{"compound": "monoclinic Al3N4Sc", "space_group": "Pm", "method": "HSE06+BSE", "binding energy of the lowest direct exciton [eV]": 0.654, "energy of the lowest bright exciton [eV]": 4.662, "refractive index at 589 nm with excitons": 2.390}
{"compound": "monoclinic InLaS3", "space_group": "P2_1/m", "method": "DFT-r2SCAN", "hole mass (along [10−1]) [m_e]": 0.41, "hole mass (along b) [m_e]": 2.5, "hole mass (at 3° from [101]) [m_e]": 4.3}
{"compound": "trigonal AlAs2B7P6", "space_group": "P3m1", "system": "neutral phosphorus vacancy defect (v_P) (site 3 of 6), 48-atom cell, from the pure elements", "method": "PET-OMAD-S (machine-learned potential)", "defect formation energy [eV]": 5.8}
{"compound": "orthorhombic Ag2Au3Zn3", "space_group": "Immm", "method": "DFT-r2SCAN", "unscreened plasma energy of free electrons [eV]": 8.20, "least unscreened plasma energy over polarisations [eV]": 7.67, "plasmonic quality −ε1/ε2 at 633 nm": 1.9, "sunlight absorbed by an opaque piece [%]": 17, "daylight through a 10 nm film [%]": 35, "width of hyperbolic range [eV]": 0.00}
{"compound": "antifluorite lithium selenide", "method": "BLYP", "calculated least direct gap [eV]": 3.46}
{"compound": "hexagonal CaSb", "space_group": "P-62m", "method": "r2SCAN+rVV10", "states at Fermi level with spin-orbit coupling [per eV per atom]": 0.18}
{"compound": "Sr2LaTaO6", "space_group": "P21/c", "method": "DFT-r2SCAN", "electrons per atom (filled shells, O 2p)": 5.0, "band centre from the valence band top (filled shells, O 2p) [eV]": -1.54}
{"compound": "BaO2(001) (I4/mmm)/Bi2Te3(0001) (R-3m) interface", "method": "r2SCAN+rVV10", "work of separation [J/m²]": 0.33, "shortest distance across [Å]": 3.40, "interface dipole [eV]": -0.19}
{"compound": "FePS", "space_group": "Pmn21", "method": "DFT-r2SCAN", "volume [Å³ per atom]": 13}
{"compound": "tetragonal Hf3In4N8Zr", "space_group": "I4mm", "method": "r2SCAN+SOC", "remark": "doubtful: it includes the strain energy of another functional's geometry", "energy of mixing from HfInN2 and ZrInN2 in the P4/nmm structure [meV/atom]": -0.608}
{"compound": "monoclinic Al4CuInSe8", "space_group": "C2", "system": "at 300 K", "method": "DFT-r2SCAN", "cubic forces at classical thermal displacements percent of harmonic": 18, "four phonon percent of heat carrying phonons scattering": 10, "tunnelling percent of conductivity": 2}
{"compound": "Ti2VGe", "space_group": "P4/mmm", "method": "r2SCAN + SOC", "orbital moments (spins along c, V) [μB]": -0.017, "orbital moments (spins along a, Ti) [μB]": -0.004, "orbital moments (spins along a, V) [μB]": -0.017}
{"compound": "alpha-nickel pyrophosphate", "method": "r2SCAN+U", "calculated band gap [eV]": 3.7}
{"compound": "orthorhombic CO5Pm2", "space_group": "Cmcm", "method": "DFT-r2SCAN", "remark": "4f levels left out", "calculated band gap [eV]": 4.5}
{"compound": "ZrAu3Zn6", "space_group": "P21/m", "method": "DFT-r2SCAN", "energy of formation [eV per atom]": -0.2}
{"compound": "orthorhombic tin tetraborate", "space_group": "Pmn2_1", "system": "n-type carriers", "method": "r2SCAN + SOC", "Seebeck coefficient at 900 K (doping 1e+18 per cm³) [μV/K]": -590, "Seebeck coefficient at 900 K (doping 1e+19 per cm³) [μV/K]": -393, "Seebeck coefficient at 900 K (doping 1e+20 per cm³) [μV/K]": -204, "Seebeck coefficient at 900 K (doping 1e+21 per cm³) [μV/K]": -56}